Calculations on cubic Cu6Si2N [Fm-3m, #225] with r2SCAN-L yield a volume of 12.0 Å³ per atom.
With r²SCAN, we obtain for monoclinic Y4RuIn2 [C2/m, #12] a net magnetic moment of 0.00 μB per atom.
Calculations on monoclinic Yb2O2(SO4) [C2/c, #15] with r2SCAN shifted to the HSE06 gap yield an onset of direct absorption at 1 per μm of 4.29 eV, a calculated onset above band gap of 0.01 eV, an onset of direct absorption at 10 per μm of 4.31 eV, a direct absorption at 589 nm of 0.00 per μm and an efficiency of an ideal solar cell 0.5 μm thick by direct absorption of 0.0 %.
With r²SCAN, we obtain for rhombohedral Y2Ir3Si [R-3m, #166] a field gradient Vzz (Y) of 2.91 ×10²¹ V/m², a field gradient's asymmetry (Y) of 0.00, a field gradient Vzz (Si) of -1.80 ×10²¹ V/m² and a field gradient's asymmetry (Si) of 0.00.